{"compound": "SbCl3F2", "space_group": "I4, No. 79", "system": "recoil-free γ-ray resonance absorption by antimony-121", "method": "r2SCAN+rVV10", "isomer shift at Sb nuclei (InSb standard) [mm/s]": 6.02, "quadrupole coupling eQV_zz at the Sb site [mm/s]": 5.99, "principal EFG component V_zz at the Sb site [×10²¹ V/m²]": -13.7, "antimony electric field gradient (EFG) asymmetry parameter": 0.93}
{"compound": "Ca2YbSbO6", "space_group": "Pc, No. 7", "system": "recoil-free γ-ray resonance absorption by antimony-121", "method": "DFT (r2SCAN)", "isomer shift at Sb nuclei (InSb standard) [mm/s]": 8.17, "quadrupole coupling eQV_zz at the Sb site [mm/s]": 1.42, "principal EFG component V_zz at the Sb site [×10²¹ V/m²]": -3.24, "antimony electric field gradient (EFG) asymmetry parameter": 0.73}
{"compound": "Cu2SbAs", "space_group": "Amm2", "system": "121Sb Mössbauer spectrum", "method": "DFT (r2SCAN)", "isomer shift at Sb nuclei (InSb standard) [mm/s]": -1.19, "quadrupole coupling eQV_zz at the Sb site [mm/s]": 11.83, "principal EFG component V_zz at the Sb site [×10²¹ V/m²]": -27.0, "antimony electric field gradient (EFG) asymmetry parameter": 0.22}
{"compound": "Ca3SbTe", "space_group": "Cmce, No. 64", "system": "recoil-free γ-ray resonance absorption by antimony-121", "method": "r2SCAN+rVV10", "isomer shift at Sb nuclei (InSb standard) [mm/s]": 1.53, "quadrupole coupling eQV_zz at the Sb site [mm/s]": -3.45, "principal EFG component V_zz at the Sb site [×10²¹ V/m²]": 7.88, "antimony electric field gradient (EFG) asymmetry parameter": 0.09}
{"compound": "C12H10I3N2Sb", "space_group": "P-1", "system": "121Sb Mössbauer spectrum", "method": "r2SCAN+rVV10", "isomer shift at Sb nuclei (InSb standard) [mm/s]": -8.52, "quadrupole coupling eQV_zz at the Sb site [mm/s]": -8.01, "principal EFG component V_zz at the Sb site [×10²¹ V/m²]": 18.3, "antimony electric field gradient (EFG) asymmetry parameter": 0.36}
{"compound": "Ni7Si2Sb", "space_group": "I4/mmm, No. 139", "system": "recoil-free γ-ray resonance absorption by antimony-121", "method": "DFT (r2SCAN)", "isomer shift at Sb nuclei (InSb standard) [mm/s]": 3.45, "quadrupole coupling eQV_zz at the Sb site [mm/s]": 0.31, "principal EFG component V_zz at the Sb site [×10²¹ V/m²]": -0.70, "antimony electric field gradient (EFG) asymmetry parameter": 0.00}
{"compound": "Tl3Y2SbSe6", "space_group": "C2/m, No. 12", "system": "recoil-free γ-ray resonance absorption by antimony-121", "method": "r2SCAN+rVV10", "isomer shift at Sb nuclei (InSb standard) [mm/s]": -7.79, "quadrupole coupling eQV_zz at the Sb site [mm/s]": 1.51, "principal EFG component V_zz at the Sb site [×10²¹ V/m²]": -3.45, "antimony electric field gradient (EFG) asymmetry parameter": 0.06}
{"compound": "C10H16BrN2O2S4Sb", "space_group": "P-1", "system": "121Sb Mössbauer spectrum", "method": "r2SCAN+rVV10", "isomer shift at Sb nuclei (InSb standard) [mm/s]": -5.71, "quadrupole coupling eQV_zz at the Sb site [mm/s]": 8.24, "principal EFG component V_zz at the Sb site [×10²¹ V/m²]": -18.8, "antimony electric field gradient (EFG) asymmetry parameter": 0.07}
{"compound": "TlSbCl4", "space_group": "P21/c, No. 14", "system": "recoil-free γ-ray resonance absorption by antimony-121", "method": "r2SCAN+rVV10", "isomer shift at Sb nuclei (InSb standard) [mm/s]": -7.04, "quadrupole coupling eQV_zz at the Sb site [mm/s]": 9.24, "principal EFG component V_zz at the Sb site [×10²¹ V/m²]": -21.1, "antimony electric field gradient (EFG) asymmetry parameter": 0.13}
{"compound": "PdSbO4", "space_group": "I41md, No. 109", "system": "recoil-free γ-ray resonance absorption by antimony-121", "method": "DFT (r2SCAN)", "isomer shift at Sb nuclei (InSb standard) [mm/s]": 7.38, "quadrupole coupling eQV_zz at the Sb site [mm/s]": -2.94, "principal EFG component V_zz at the Sb site [×10²¹ V/m²]": 6.70, "antimony electric field gradient (EFG) asymmetry parameter": 0.83}
{"compound": "TaSbO5", "space_group": "C2/c", "system": "121Sb Mössbauer spectrum", "method": "DFT (r2SCAN)", "isomer shift at Sb nuclei (InSb standard) [mm/s]": 9.11, "quadrupole coupling eQV_zz at the Sb site [mm/s]": -4.42, "principal EFG component V_zz at the Sb site [×10²¹ V/m²]": 10.1, "antimony electric field gradient (EFG) asymmetry parameter": 0.83}
{"compound": "RhSbSe", "space_group": "Pmn21", "system": "121Sb Mössbauer spectrum", "method": "DFT (r2SCAN)", "isomer shift at Sb nuclei (InSb standard) [mm/s]": -0.18, "quadrupole coupling eQV_zz at the Sb site [mm/s]": -15.33, "principal EFG component V_zz at the Sb site [×10²¹ V/m²]": 35.0, "antimony electric field gradient (EFG) asymmetry parameter": 0.17}
{"compound": "TlZnSbSe3", "space_group": "P21/m, No. 11", "system": "recoil-free γ-ray resonance absorption by antimony-121", "method": "r2SCAN+rVV10", "isomer shift at Sb nuclei (InSb standard) [mm/s]": -7.34, "quadrupole coupling eQV_zz at the Sb site [mm/s]": 3.50, "principal EFG component V_zz at the Sb site [×10²¹ V/m²]": -7.99, "antimony electric field gradient (EFG) asymmetry parameter": 0.09}
{"compound": "manganese rhodium antimonide Mn3Rh4Sb", "space_group": "I4/mmm, No. 139", "system": "recoil-free γ-ray resonance absorption by antimony-121", "method": "DFT (r2SCAN)", "isomer shift at Sb nuclei (InSb standard) [mm/s]": 3.30, "quadrupole coupling eQV_zz at the Sb site [mm/s]": -0.78, "principal EFG component V_zz at the Sb site [×10²¹ V/m²]": 1.78, "antimony electric field gradient (EFG) asymmetry parameter": 0.00}
{"compound": "Ac3SbS6", "space_group": "Cmc21", "system": "121Sb Mössbauer spectrum", "method": "r2SCAN+rVV10", "isomer shift at Sb nuclei (InSb standard) [mm/s]": -6.63, "quadrupole coupling eQV_zz at the Sb site [mm/s]": 5.26, "principal EFG component V_zz at the Sb site [×10²¹ V/m²]": -12.0, "antimony electric field gradient (EFG) asymmetry parameter": 0.52}
{"compound": "SnSbSe2Br", "space_group": "P21/m, No. 11", "system": "recoil-free γ-ray resonance absorption by antimony-121", "method": "r2SCAN+rVV10", "isomer shift at Sb nuclei (InSb standard) [mm/s]": -6.27, "quadrupole coupling eQV_zz at the Sb site [mm/s]": 9.89, "principal EFG component V_zz at the Sb site [×10²¹ V/m²]": -22.5, "antimony electric field gradient (EFG) asymmetry parameter": 0.08}
{"compound": "lanthanum nickel antimonide La2NiSb", "space_group": "Pnma, No. 62", "system": "recoil-free γ-ray resonance absorption by antimony-121", "method": "r2SCAN+rVV10", "isomer shift at Sb nuclei (InSb standard) [mm/s]": 1.48, "quadrupole coupling eQV_zz at the Sb site [mm/s]": 2.00, "principal EFG component V_zz at the Sb site [×10²¹ V/m²]": -4.56, "antimony electric field gradient (EFG) asymmetry parameter": 0.74}
{"compound": "Pb2TmSbO6", "space_group": "C2/c, No. 15", "system": "recoil-free γ-ray resonance absorption by antimony-121", "method": "DFT (r2SCAN)", "isomer shift at Sb nuclei (InSb standard) [mm/s]": 8.36, "quadrupole coupling eQV_zz at the Sb site [mm/s]": -1.39, "principal EFG component V_zz at the Sb site [×10²¹ V/m²]": 3.17, "antimony electric field gradient (EFG) asymmetry parameter": 0.31}
{"compound": "YSbBr6", "space_group": "C2", "system": "121Sb Mössbauer spectrum", "method": "r2SCAN+rVV10", "isomer shift at Sb nuclei (InSb standard) [mm/s]": -9.75, "quadrupole coupling eQV_zz at the Sb site [mm/s]": 0.17, "principal EFG component V_zz at the Sb site [×10²¹ V/m²]": -0.38, "antimony electric field gradient (EFG) asymmetry parameter": 0.35}
{"compound": "AuSbCl6", "space_group": "P-1, No. 2", "system": "recoil-free γ-ray resonance absorption by antimony-121", "method": "r2SCAN+rVV10", "isomer shift at Sb nuclei (InSb standard) [mm/s]": 2.88, "quadrupole coupling eQV_zz at the Sb site [mm/s]": -7.06, "principal EFG component V_zz at the Sb site [×10²¹ V/m²]": 16.1, "antimony electric field gradient (EFG) asymmetry parameter": 0.04}
{"compound": "vanadium indium antimonide V6InSb", "space_group": "Pm-3, No. 200", "system": "recoil-free γ-ray resonance absorption by antimony-121", "method": "DFT (r2SCAN)", "isomer shift at Sb nuclei (InSb standard) [mm/s]": 3.16, "quadrupole coupling eQV_zz at the Sb site [mm/s]": -1.39, "principal EFG component V_zz at the Sb site [×10²¹ V/m²]": 3.17, "antimony electric field gradient (EFG) asymmetry parameter": 0.00}
{"compound": "La2Rh3Sb2", "space_group": "I213", "system": "121Sb Mössbauer spectrum", "method": "DFT (r2SCAN)", "isomer shift at Sb nuclei (InSb standard) [mm/s]": 0.60, "quadrupole coupling eQV_zz at the Sb site [mm/s]": 8.86, "principal EFG component V_zz at the Sb site [×10²¹ V/m²]": -20.2, "antimony electric field gradient (EFG) asymmetry parameter": 0.00}
{"compound": "Ti6ZnSb", "space_group": "P-6m2", "system": "121Sb Mössbauer spectrum", "method": "DFT (r2SCAN)", "isomer shift at Sb nuclei (InSb standard) [mm/s]": 3.00, "quadrupole coupling eQV_zz at the Sb site [mm/s]": 0.04, "principal EFG component V_zz at the Sb site [×10²¹ V/m²]": -0.088, "antimony electric field gradient (EFG) asymmetry parameter": 0.42}